formula	symmetry	method	result
LaPd2	Pnma, #62	r2SCAN meta-GGA	conventional cell volume (12 atoms) 257.5 Å³
PtCd2Zn	P4/mmm	DFT (PBEsol)	unit cell volume 68.52 Å³; number of formula units Z 1; volume per atom 17.13 Å³
Ta3SiGe4	P-43m	WC	unit-cell volume (8 atoms) 190.1 Å³
Ag2S	Cmcm, #63	PET-OMAD-S (machine-learned potential)	unit-cell volume 226.8 Å³; number of formula units Z 4
CrMoO4	C2/m, #12	DFT (PBE)	unit cell volume 251.8 Å³; number of formula units Z 4
Ge2SnSiO8	Pm, #6	rigid-ion Morse (force field)	volume of the conventional unit cell (12 atoms) 116.7 Å³
Al2AsSb	P-4m2, #115	RPBE+D3	volume of the unit cell (4 atoms) 105.4 Å³
Pd6In3HfGa2	Cmmm	DFT (PBEsol)	unit cell volume 391.6 Å³; number of formula units Z 2; volume per atom 16.32 Å³